NiKAs (space group C2/m) | r2SCAN+rVV10 | electric field gradient Vzz at K -1.34 ×10²¹ V/m² | EFG asymmetry parameter η at the K site 0.83 | K quadrupolar coupling constant CQ (absolute value) 1.95 MHz | highest-frequency K NQR line 1.08 MHz | electric field gradient Vzz at Ni 3.83 ×10²¹ V/m² | EFG asymmetry parameter η at the Ni site 0.38
RuLa2Ca (space group R-3m) | r2SCAN | electric field gradient Vzz at Ca 1.03 ×10²¹ V/m² | EFG asymmetry parameter η at the Ca site 0.00 | Ca quadrupolar coupling constant CQ (absolute value) 1.02 MHz | highest-frequency Ca NQR line 0.218 MHz | electric field gradient Vzz at La 1.47 ×10²¹ V/m² | EFG asymmetry parameter η at the La site 0.00
Zn2Cu3Pd4 (space group P-3m1) | r2SCAN | electric field gradient Vzz at Zn 1.10 ×10²¹ V/m² | EFG asymmetry parameter η at the Zn site 0.01 | Zn quadrupolar coupling constant CQ (absolute value) 3.23 MHz | highest-frequency Zn NQR line 0.970 MHz
ScBiLaO2 (space group Cmcm) | r2SCAN | electric field gradient Vzz at O 0.62 ×10²¹ V/m² | EFG asymmetry parameter η at the O site 0.14 | O quadrupolar coupling constant CQ (absolute value) 0.381 MHz | highest-frequency O NQR line 0.114 MHz